First-principles data

Crystal, Symmetry, System, Method, Remark, Result
ScMg₃N₃, "Ima2, No. 46", -, r2SCAN, -, heat of formation -1.18 eV atom⁻¹
β-BaB₂O₄, -, -, r2SCAN, -, Pugh's ratio B/G 4.71; longitudinal speed of sound 4.31 km/s; transverse sound velocity 1.75 km/s; mean sound velocity vm 1.98 km/s; θ_Debye 246 K; amorphous limit of the lattice thermal conductivity 0.76 W m-1 K-1
TiAl(101) on Al2O3(0001) (corundum structure), -, -, r2SCAN+rVV10 with HSE06 band edges, -, Schottky barrier to the conduction band 4.37 eV
VZnO₃, "P-1, No. 2", -, r2SCAN+U shifted to the HSE06 gap, -, "refractive index (589 nm, 23° from c) 2.20; refractive index for 589 nm light polarised at an angle of 16° to the b-axis 2.29; 589 nm refractive index along an indicatrix axis inclined at 24° to a 2.54"
wurtzite-kesterite ZnCu₂SiS₄, -, -, HSE06, -, heat of formation -0.70 eV atom⁻¹
"a-Fe–Ga–Zr–B (68 at.% Fe, 12 at.% Ga, 6 at.% Zr and 14 at.% B)", -, -, r2SCAN, a learned potential made the glass; this method failed its lab check, lattice component of the thermal conductivity at 300 K 0.82 W m-1 K-1
PuScRbCl₆, "P-31c, No. 163", -, r2SCAN+U, -, heat of formation -2.37 eV atom⁻¹
NaKS, "Pnma, No. 62", "chlorine incorporated on the sulfur sublattice (Cl_S), under the most favorable growth conditions for the defect", r2SCAN with HSE06 band edges, further charges may be stable, formation energy for EF in the middle of the band gap -0.25 eV
Ca2Cu3Ga5, Ibam, -, r2SCAN, -, resistivity–mean free path product along the worst axis 14.9 ×10⁻¹⁶ Ω m²
La2O2Te, I4/mmm, "(103) surface, ending in O over La2Te", r2SCAN, -, filled surface-state level above Ev 0.58 eV; average surface stress (fxx + fyy)/2 (positive in tension) 1.4 N/m
Sc2Pd8As, P4/mmm, -, r2SCAN, -, "unscreened intraband plasma energy 3.26 eV; minimum principal-axis bare plasma energy ħω_p,min 2.28 eV; solar absorptance of an opaque sample 44 %; T_vis of a 10 nm film 15 %; spectral extent of optical hyperbolicity 0.00 eV; average imaginary part of the interband relative permittivity (800–2500 nm) 24"
Al₃Ru₂, "I4/mmm, No. 139", -, r2SCAN, -, lattice constant a 3.078 Å; c 14.27 Å; density ρ 6.954 g/cc; average nearest-neighbor distance ⟨dNN⟩ 2.540 Å